Computed values

With r²SCAN, we obtain for PtRh₂Zn₃ (P4/mmm) a formation energy of -0.52 eV per atom.

With r²SCAN, we obtain for NiAu2Zn5 (I4/mmm) a formation energy of -0.16 eV per atom.